DFT results

When triclinic Al2CuISe3 [P1, No. 1] is calculated with HSE, the net magnetic moment is 0.00 μB/formula unit.
When zeta-Fe2N-type tungsten semicarbide is calculated with r²SCAN, the total spin moment is 0.00 μB per formula unit.